| Crystal | Space group | Method | Result |
|---|---|---|---|
| SrOs2O6 | P-31m, No. 162 | r2SCAN | unit-cell volume 125.0 Å³; number of atoms in the cell 9 |
| TaHf2AlB8 | P6/mmm, No. 191 | PBEsol | unit-cell volume 111.1 Å³; number of formula units Z 1 |